Computed values

When D019 ZrNi3 (P63/mmc) is calculated with r²SCAN, intrinsic part, bands filled at 300 K, the r2SCAN spin Hall conductivity with spin polarization parallel to the spin current is 152 ħ/e S/cm and the spin Hall conductivity σ_SH from the r2SCAN meta-GGA is 290 ħ/e S/cm.